{"compound": "In4 S1 Se3", "space_group": "Cm", "method": "PBE+D3(BJ)", "unit cell volume [Å³]": 457.2, "number of formula units Z": 2}
{"compound": "Ca1 Cl1 Cs1 I3 Rb1", "space_group": "Imm2", "method": "PET-MAD-S 1.6 (machine-learned potential)", "unit cell volume [Å³]": 632.4, "number of atoms in the cell": 14}
{"compound": "Er1 I3 O9", "space_group": "P21/c", "method": "r2SCAN meta-GGA", "unit cell volume [Å³]": 788.8, "number of formula units Z": 4, "volume per atom [Å³]": 15.17}
{"compound": "BaSrHfS4", "space_group": "Cmmm", "method": "PET-OMat-S (machine-learned potential)", "unit cell volume (28 atoms) [Å³]": 756.0}
{"compound": "Pt2 Se4 Zr1", "space_group": "P-3m1", "method": "r2SCAN+rVV10", "unit cell volume [Å³]": 1394, "number of atoms in the cell": 63}
{"compound": "holmium sesquioxide (Ho2O3)", "space_group": "R-3c", "method": "r2SCAN meta-GGA", "unit cell volume (hexagonal axes, Z = 6) [Å³]": 427.5, "volume per atom [Å³]": 14.25}
{"compound": "silver monoiodide (AgI)", "space_group": "F-43m", "method": "DFT (PBE)", "unit cell volume (8 atoms) [Å³]": 293.2}
{"compound": "BiInS2", "space_group": "P21/m", "method": "r2SCAN+rVV10", "unit cell volume (Z = 2) [Å³]": 211.0}
{"compound": "O6 Si2 Ti1", "space_group": "C222", "method": "DFT (PBE)", "unit cell volume [Å³]": 287.9, "number of atoms in the cell": 18}
{"compound": "Cu1 Sb3 Zr5", "space_group": "P63/mcm", "method": "r2SCAN meta-GGA", "unit cell volume [Å³]": 373.9, "number of atoms in the cell": 18}
{"compound": "Ac1 Dy2 Na3 Te6", "space_group": "C2/m", "method": "r2SCAN+rVV10", "unit cell volume (24 atoms) [Å³]": 785.8}
{"compound": "As4 Be1 Si2 Zn1", "space_group": "I-42m", "method": "HSE06 hybrid DFT", "unit cell volume [Å³]": 321.8, "number of formula units Z": 2}